{"formula": "monoclinic Li3Tl2Br5", "sg": "#12", "xc": "PBEsol", "cell volume V (Z = 2) [Å³]": 532.5}
{"formula": "SnPb3S3Se", "sg": "R3m", "xc": "PET-MAD-S 1.6 (machine-learned potential)", "cell volume V (hexagonal axes) [Å³]": 647.0, "number of formula units Z": 3}
{"formula": "trigonal Fe9Al2Zn", "sg": "#164", "xc": "r²SCAN+rVV10", "cell volume V (Z = 1) [Å³]": 143.6}
{"formula": "orthorhombic ZrSc2Ti3Sn3", "sg": "#38", "xc": "PET-MAD-S 1.6 (machine-learned potential)", "remark": "doubtful: it relaxed to a cell whose proportions differ from the given one's by over 8%", "cell volume V [Å³]": 385.8, "number of formula units Z": 2, "volume per atom [Å³]": 21.43}
{"formula": "monoclinic Mg2Sn2GeO8", "sg": "#12", "xc": "r2SCAN", "cell volume V (Z = 2) [Å³]": 322.5}
{"formula": "tetragonal Np2Pt2In", "sg": "#127", "xc": "MACE-MPA-0 (machine-learned potential)", "cell volume V (10 atoms) [Å³]": 225.4, "volume per atom [Å³]": 22.54}
{"formula": "W4TeS7", "sg": "Pm", "xc": "rVV10", "cell volume V [Å³]": 241.5, "number of atoms in the cell": 12}
{"formula": "Ni4Zn2AlGe", "sg": "I4/mmm", "xc": "r2SCAN", "cell volume V [Å³]": 187.8, "number of atoms in the cell": 16}
{"formula": "monoclinic Nd(IO3)3", "sg": "#14", "xc": "r2SCAN", "cell volume V [Å³]": 807.6, "number of formula units Z": 4}
{"formula": "4H-SnS2", "sg": "#186", "xc": "LDA", "cell volume V (Z = 2) [Å³]": 129.2}
{"formula": "tetragonal V8Cd", "sg": "#139", "xc": "r2SCAN", "cell volume V (18 atoms) [Å³]": 253.7}
{"formula": "orthorhombic SrPtZn", "sg": "#62", "xc": "r2SCAN", "cell volume V [Å³]": 261.0, "number of atoms in the cell": 12}
{"formula": "orthorhombic Sr2ZnBi2", "sg": "#36", "xc": "PBEsol", "cell volume V (Z = 4) [Å³]": 654.4}
{"formula": "monoclinic RbTl2NbBr8", "sg": "#10", "xc": "r²SCAN+rVV10", "cell volume V (12 atoms) [Å³]": 416.3}
{"formula": "PbSi3", "sg": "C2/m", "xc": "LDA", "cell volume V [Å³]": 369.9, "number of formula units Z": 4}
{"formula": "orthorhombic CaGe2O5", "sg": "#60", "xc": "r2SCAN", "cell volume V (Z = 8) [Å³]": 704.0}